Simulation summary

Calculations on LuOCl (space group P4/nmm, no. 129) with PBE yield a density of 6.38 g/cm³, an energy above competing phases of 82 meV/atom and a cohesive energy of 5.88 eV/atom. With r2SCAN+rVV10, we obtain for GaPBr (space group P-3m1, no. 164) an electron effective mass of 0.24 m_e.